First-principles data

According to r²SCAN+rVV10, a hexagonal CaAgP(10-10)/rhombohedral MoS2(0001) stack has an interface separation energy of 0.71 J/m^2, a closest atomic contact across the interface of 2.84 Å and an interfacial dipole energy of -1.37 eV.
According to r²SCAN+rVV10, a cubic BaTe(100)/cubic Lu2O3(110) stack has an interface separation energy of 0.993 J/m^2, a closest atomic contact across the interface of 2.63 Å and an interfacial dipole energy of 0.791 eV.
According to r²SCAN+rVV10, a cubic LaRu2(111)/orthorhombic BaPdS2(110) stack (remark: this method failed a lab check: work of separation) has an interface separation energy of 1.57 J/m^2.
At the r²SCAN+rVV10 level, a trigonal HfS2(0001)/monoclinic LuNbO4(22-1) stack shows an interface separation energy of 0.594 J/m^2, a closest atomic contact across the interface of 2.06 Å and an interfacial dipole energy of 0.657 eV.
According to r²SCAN+rVV10, Fm-3m Ag(111) on Fm-3m Na2O(111) (remark: this method failed a lab check: work of separation) has an interface separation energy of 0.526 J/m^2.
According to r²SCAN+rVV10, Fd-3m TiW(100) [bcc (100)] on Cmcm LaRh(010) has an interface separation energy of 2.33 J/m^2, a closest atomic contact across the interface of 2.56 Å and a contact potential difference of 0.960 eV.
According to r²SCAN+rVV10, CaMoO4(001) covered by Os(0001) (remark: this method failed a lab check: a work of adhesion's change between two substrates) has a work of interfacial separation per unit area of 1.00 J/m^2, a work of adhesion (capped at twice the metal surface energy) of 1.00 J/m^2 and a contact angle of 137 deg.
According to r²SCAN+rVV10, a hexagonal MoS2(0001)/tetragonal AgAlSe2(103) stack has an interface separation energy of 0.23 J/m^2, a closest atomic contact across the interface of 2.91 Å and an interfacial dipole energy of -0.12 eV.
According to r²SCAN+rVV10, I-42d CuAlS2(101) on P-3m1 HfS2(0001) has an interface separation energy of 0.23 J/m^2, a closest atomic contact across the interface of 2.28 Å and an interfacial dipole energy of 0.20 eV.
According to r²SCAN+rVV10, a cubic ZrO2(110)/orthorhombic BaMgF4(010) stack has an interface separation energy of 0.90 J/m^2, a closest atomic contact across the interface of 2.22 Å and an interfacial dipole energy of -0.01 eV.
According to r²SCAN+rVV10, SrO(001) covered by Au(111) (remark: this method failed a lab check: a work of adhesion's change between two substrates) has a work of interfacial separation per unit area of 0.86 J/m^2, a work of adhesion (capped at twice the metal surface energy) of 0.86 J/m^2 and a contact angle of 107 deg.
According to r²SCAN+rVV10, a cubic Ca3BiN(110)/hexagonal CdS(11-20) stack has an interface separation energy of 1.01 J/m^2, a closest atomic contact across the interface of 2.19 Å and an interfacial dipole energy of -2.37 eV.
According to r²SCAN+rVV10, an orthorhombic ScAlN2(110) [wurtzite (10-10)]/tetragonal InGaP2(100) [zincblende (110)] stack has an interface separation energy of 1.26 J/m^2, a closest atomic contact across the interface of 1.75 Å and an interfacial dipole energy of -1.61 eV.
At the r²SCAN+rVV10 level, a tetragonal MgF2(101)/tetragonal CuInSe2(101) stack, lattice match 2 shows an interface separation energy of 0.407 J/m^2, a closest atomic contact across the interface of 2.06 Å and an interfacial dipole energy of -0.645 eV.
At the r²SCAN+rVV10 level, a cubic TiN(100)/L10 NbIr(101) stack shows an interface separation energy of 2.99 J/m^2, a closest atomic contact across the interface of 2.24 Å and a contact potential difference of -1.57 eV.
At the r²SCAN+rVV10 level, an orthorhombic Zn2SnO4(100) [spinel (110)]/monoclinic HfSe3(10-1) stack shows an interface separation energy of 0.762 J/m^2, a closest atomic contact across the interface of 1.88 Å and an interfacial dipole energy of -0.593 eV.
According to r²SCAN+rVV10, YF3(111) covered by Ni(001) (remark: this method failed a lab check: a work of adhesion's change between two substrates) has a work of interfacial separation per unit area of 0.84 J/m^2, a work of adhesion (capped at twice the metal surface energy) of 0.84 J/m^2 and a contact angle of 135 deg.
According to r²SCAN+rVV10, a hexagonal Mg(10-10)/orthorhombic InS(101) stack (remark: this method failed a lab check: work of separation) has an interface separation energy of 1.18 J/m^2.
According to r²SCAN+rVV10, a fcc Pd(111)/hexagonal Al5C3N(0001) stack, lattice match 2 (remark: this method failed a lab check: work of separation) has an interface separation energy of 2.33 J/m^2.
At the r²SCAN+rVV10 level, a hexagonal BeO(10-10)/orthorhombic GdAlO3(110) stack shows an interface separation energy of 1.92 J/m^2, a closest atomic contact across the interface of 1.63 Å and an interfacial dipole energy of 1.66 eV.
At the r²SCAN+rVV10 level, a cubic RbCl(110)/trigonal SnS2(0001) stack, lattice match 2 shows an interface separation energy of 0.206 J/m^2, a closest atomic contact across the interface of 3.48 Å and an interfacial dipole energy of -0.228 eV.
According to r²SCAN+rVV10, R3c Ag3AsSe3(11-20) on R-3m RbDyO2(10-14) has an interface separation energy of 0.71 J/m^2, a closest atomic contact across the interface of 2.09 Å and an interfacial dipole energy of 1.63 eV.
At the r²SCAN+rVV10 level, a tetragonal Hf3Te2(001)/orthorhombic Fe3Al2Si4(010) stack shows an interface separation energy of 0.670 J/m^2, a closest atomic contact across the interface of 2.72 Å and a contact potential difference of 0.118 eV.
At the r²SCAN+rVV10 level, an orthorhombic W2C(010)/cubic ZnS(110) stack (remark: this method failed a lab check: work of separation) shows an interface separation energy of 2.22 J/m^2.
According to r²SCAN+rVV10, a cubic LiCl(100)/cubic BaTe(100) stack has an interface separation energy of 0.314 J/m^2, a closest atomic contact across the interface of 2.87 Å and an interfacial dipole energy of 0.295 eV.
According to r²SCAN+rVV10, an orthorhombic Ag3Sn(100)/orthorhombic AlGaN2(110) [wurtzite (10-10)] stack, lattice match 2 (remark: this method failed a lab check: work of separation) has an interface separation energy of 1.58 J/m^2.
According to r²SCAN+rVV10, an orthorhombic CrB(010)/cubic RuAl(100) stack, lattice match 2 has an interface separation energy of 7.60 J/m^2, a closest atomic contact across the interface of 2.23 Å and a contact potential difference of -0.190 eV.
At the r²SCAN+rVV10 level, CoAl(110) on Al-ended Ti2AlC(0001) (211 MAX structure) shows a work of interfacial separation per unit area of 3.52 J/m^2, a work of adhesion (capped at twice the metal surface energy) of 3.52 J/m^2, a contact angle of 72 deg and a metal–substrate distance of 2.08 Å.
At the r²SCAN+rVV10 level, a fcc Rh(111)/tetragonal WSi2(001) stack shows an interface separation energy of 5.18 J/m^2, a closest atomic contact across the interface of 2.27 Å and a contact potential difference of 0.61 eV.
At the r²SCAN+rVV10 level, an orthorhombic CaAg(010)/orthorhombic Ba2ZnAs2(010) stack (remark: this method failed a lab check: work of separation) shows an interface separation energy of 0.581 J/m^2.
At the r²SCAN+rVV10 level, a 4H-CdBr2(0001) [4H polytype]/tetragonal K2PtCl4(100) stack shows an interface separation energy of 0.157 J/m^2, a closest atomic contact across the interface of 3.40 Å and an interfacial dipole energy of 0.362 eV.
At the r²SCAN+rVV10 level, Im-3m Na(100) on P4/nmm ZrS(001) shows an interface separation energy of 0.472 J/m^2, a closest atomic contact across the interface of 2.77 Å and a contact potential difference of -0.667 eV.